{"compound": "CGe3", "space_group": "R-3m, rhombohedral", "system": "keeping the Si3C lattice", "method": "HSEsol", "calculated E_gap [eV]": 0.0}
{"compound": "Ba3O20Si4TeZn6", "space_group": "C2/m, monoclinic", "method": "DFT-r2SCAN", "electron Fröhlich parameter α_e": 2.75, "binding energy of the electron polaron [meV]": 134, "polaron effective mass m*_p (electron) [m_0]": 0.78, "hole Fröhlich coupling constant": 8.66, "mean longitudinal optical phonon energy [meV]": 47}
{"compound": "Mg2O4Pd", "space_group": "Cmmm, orthorhombic", "method": "r2SCAN shifted to the HSE06 gap", "static refractive index n(0)": 2.17, "high-frequency relative permittivity": 4.70, "optical constant n at 589 nm": 2.26, "double refraction at long wavelengths": 0.228, "double refraction for 589 nm light": 0.259, "reciprocal dispersive power": 17}
{"compound": "AsGa", "system": "defect pair of Si incorporated on the As sublattice and Si incorporated on the As sublattice", "method": "DFT-r2SCAN", "trap level E_t − E_v (0/-1) [eV]": 0.08, "trap level E_t − E_v (-1/-2) [eV]": 0.25}